At the r2SCAN level, PAuF<sub>6</sub> in Fm-3m, No. 225 shows a volume of the conventional unit cell (Z = 4) of 558.6 Å³ and a volume per atom of 17.46 Å³.
According to PBE, Be<sub>7</sub>SiN<sub>6</sub> in Pm, No. 6 has a volume of the conventional unit cell (14 atoms) of 102.6 Å³.
At the r2SCAN level, K3Mg2F7 in I4/mmm shows a volume of the conventional unit cell of 329.9 Å³ and a number of atoms in the cell of 24.
According to MACE-MPA-0 (machine-learned potential), CuInGe<sub>2</sub>O<sub>6</sub> in R3, No. 146 has a volume of the conventional unit cell (hexagonal axes) of 336.5 Å³ and a number of formula units Z of 3.
According to LDA, CdPbAs<sub>2</sub> in P-4m2, No. 115 has a volume of the conventional unit cell of 113.5 Å³, a number of atoms in the cell of 4 and a volume per atom of 28.36 Å³.
According to r2SCAN, RbPbCl<sub>3</sub> (rubidium lead trichloride) in Im-3, No. 204 has a volume of the conventional unit cell of 1385 Å³, a number of atoms in the cell of 40 and a volume per atom of 34.63 Å³.
At the r2SCAN level, CuGaSi2P4 in Pc shows a volume of the conventional unit cell (Z = 2) of 294.1 Å³.
At the r²SCAN+SOC level, CaCu<sub>3</sub>B in P-6m2, No. 187 shows a volume of the conventional unit cell of 71.12 Å³ and a number of atoms in the cell of 5.